DFT results

At the r2SCAN+rVV10 level, Mg3In2F8 [C2/m] shows a field gradient Vzz (In) of -9.28 ×10²¹ V/m², a field gradient's asymmetry (In) of 0.14, a quadrupole coupling size (In) of 173 MHz and a highest NQR line (In) of 28.8 MHz. According to DFT-r2SCAN, a random substitutional alloy of Mg0.25Pd0.75F2 [No. 136] has a mean nearest neighbour distances (Mg–F) of 2.02 Å and a mean nearest neighbour distances (Pd–F) of 2.17 Å. According to r2SCAN+U, Mn2ScInO6 [R3] has a mean phonon frequency (Mn) of 268 cm-1, a mean phonon frequency (Sc) of 280 cm-1, a mean phonon frequency (In) of 166 cm-1 and a mean phonon frequency (O) of 418 cm-1. According to DFT-r2SCAN, Li4CaSi2S2 [No. 164] has an energy of formation of -1.11 eV per atom. According to DFT-r2SCAN, RbNa5As2 [No. 71] (remark: doubtful: the gap is so narrow that the bands may be inverted) has a mean electron mass of 0.08 electron masses. According to r2SCAN+rVV10, CaBrCl (calcium bromide chloride) [No. 156] has an energy of formation of -2.53 eV per atom. At the r2SCAN+U level, the V_Ti^{×} defect in Ti2WO6 [No. 12] (Ti-rich) shows a change of net moment of -4 μB. At the DFT-r2SCAN level, Sr2MnUS5 [No. 36] shows a band centre from the valence band top (filled shells, S 3p) of -2.92 eV.